Calculated properties

compound, symmetry, case, functional, remark, result
tetragonal tungsten trioxide, P4/nmm, "lanthanum-on-tungsten substitution, 1 in every 8 substituted", SCAN+rVV10, -, net spin moment of the cell 3 μB; largest spin moment on one atom 0.850 μB
Sc3InAl4N8, Cm, "neutral aluminum vacancy (site 2 of 4), 32-atom simulation cell", PBEsol, doubtful, net spin moment of the cell 0.229 μB; largest spin moment on one atom 0.067 μB
GaAl3B2As6, P3m1, "germanium-on-arsenic substitution (site 3 of 6), 1 in every 24 substituted", PBEsol, doubtful, net spin moment of the cell 0.464 μB; largest spin moment on one atom 0.079 μB
K2BaCuN6O12, Fmmm, "neutral K vacancy, 44-atom cell", r2SCAN, -, net spin moment of the cell 3 μB; largest spin moment on one atom 0.656 μB
Sn2GeS2Se4, -, "bismuth-on-tin substitution in a sheet, x_Bi = 25%", LDA, doubtful, net spin moment of the cell 0.000 μB; largest spin moment on one atom 0.000 μB
spinel cadmium indate, Fd-3m, "copper-on-indium substitution, 1 in every 8 substituted", PBEsol+U, -, net spin moment of the cell 2 μB; largest spin moment on one atom 0.903 μB
NaIBr2, P63/mmc, "Se substituting for Br, 1 in 16", PBEsol+SOC, -, "net spin moment of the cell 0.949 μB; largest spin moment on one atom 0.231 μB; largest orbital moment on one atom, in size 0.198 μB"
Li4CuCl5, R3m, "mercury-on-lithium substitution (site 3 of 4), 1 in every 16 substituted", AM05, "doubtful: the moment doesn't fit the electron count, so bands are partly filled on this k-mesh", net spin moment of the cell 0.778 μB; largest spin moment on one atom 0.171 μB
stannite-type Cu2CdGeTe4, -, "molybdenum-on-cadmium substitution, 1 in every 5 substituted", r2SCAN, "doubtful: the moment doesn't fit the electron count, so bands are partly filled on this k-mesh", net spin moment of the cell 1.5 μB; largest spin moment on one atom 1.119 μB
KP2BiSe6, P21, "Sn substituting for Bi, 1 in 4", r2SCAN, -, net spin moment of the cell 1 μB; largest spin moment on one atom 0.148 μB
KNaTiF6, P312, "neutral fluorine vacancy, 27-atom simulation cell", r²SCAN+D3(BJ)-ATM, -, net spin moment of the cell 1 μB; largest spin moment on one atom 0.583 μB
SrSm2Al2O7, I4/mmm, "N substituting for O (site 3 of 3), 14.3% N", LDA+U, -, net spin moment of the cell 11 μB; largest spin moment on one atom 4.983 μB
In2Ga2SSe3, P3m1, "zinc-on-indium substitution (next to 1 In and 3 S), 1 in every 8 substituted", r²SCAN+rVV10, doubtful, net spin moment of the cell 0.471 μB; largest spin moment on one atom 0.029 μB
Co3Se4O10Cl2, C2/m, "indium-on-cobalt substitution (site 1 of 2), 1 in every 6 substituted", PBEsol+SOC, -, "net spin moment of the cell 13.99 μB; largest spin moment on one atom 2.487 μB; largest orbital moment on one atom, in size 0.257 μB"
tetradymite-type Bi2Se2Te, -, "ruthenium-on-bismuth substitution, 1 in every 14 substituted", BEEF-vdW, "doubtful: the moment doesn't fit the electron count, so bands are partly filled on this k-mesh", net spin moment of the cell 0.751 μB; largest spin moment on one atom 0.418 μB
ordered Mg0.4Cd0.6S, Imm2, "neutral cadmium vacancy (site 1 of 2), 30-atom simulation cell", PBEsol+SOC, "doubtful: the moment doesn't fit the electron count, so bands are partly filled on this k-mesh", "net spin moment of the cell 1.633 μB; largest spin moment on one atom 0.216 μB; largest orbital moment on one atom, in size 0.003 μB"